At the the RPA on formation and cohesion (on r2SCAN's orbitals) level, TiW in Fd-3m shows an E_f (RPA) of 0.02 eV/atom and an atomisation energy per atom within the random phase approximation (RPA) of 6.49 eV/atom.

According to r2SCAN meta-GGA, V12Rh3Ga in Pmmm has a CIE L* of 86, a CIE 1976 a* coordinate of -2, a CIELAB b* of 6 and a CIELAB chroma C* of 6.